DFT (r2SCAN) predicts that Zn₅Ga₂Al₂ [Imma] has an electrons per atom (filled shells, Al 3p) of 2.7 and a band centre from the Fermi level (filled shells, Al 3p) of -4.35 eV.

DFT-PBEsol gives MgNi2Cu3 [R-3m] a density of states within about 0.4 eV of the Fermi level of 0.651 states/eV per atom, a shear modulus (Hill average) of 60.90 GPa, a Young's modulus (Hill average) of 160.5 GPa, an elastic constant C11 of 241.4 GPa, an elastic constant C12 of 118.2 GPa and an elastic constant C13 of 82.35 GPa.

hybrid DFT (HSE06) gives Hᵢ in SrGaAlS₄ [P4/nbm] a transition level above valence band (+1/-1) of 2.65 eV and a transition level below conduction band (+1/-1) of 1.09 eV.

DFT (r2SCAN) gives TaTiCo2 [P4/mmm] (-1.5% uniaxial strain along [001]) a calculated band gap of 0.00 eV.

DFT (r2SCAN) gives TaNbFe2 [P4/mmm] an interband ε2 (0.5 eV) of 28, an interband ε2 (0.75 eV) of 27, an interband ε2 (1 eV) of 33, an interband ε2 (1.25 eV) of 37, an interband ε2 (1.5 eV) of 30 and an interband ε2 (2 eV) of 22.

DFT (r2SCAN) gives Ca₄SiP [I4₁/amd] an interband ε2 (0.5 eV) of 0.61, an interband ε2 (0.75 eV) of 0.19, an interband ε2 (1 eV) of 0.08, an interband ε2 (1.25 eV) of 0.25, an interband ε2 (1.5 eV) of 2.2 and an interband ε2 (2 eV) of 3.9.

DFT (r2SCAN) predicts that Mn2Co5Ga3 [R-3m] has a log moment slope with log volume of 1.15 and a hydrostatic bulk modulus of 179 GPa.

G0W0@r2SCAN gives HfSiAs [P4/nmm] a lifetime of electrons at 2 eV by G0W0 of 14.6 fs, an inelastic mean free path of electrons at 2 eV by G0W0 of 7.6 nm, an inelastic mean free path of electrons at 5 eV by G0W0 of 1.62 nm, a lifetime of holes at 2 eV by G0W0 of 7.1 fs and an inelastic mean free path of holes at 2 eV by G0W0 of 2.6 nm.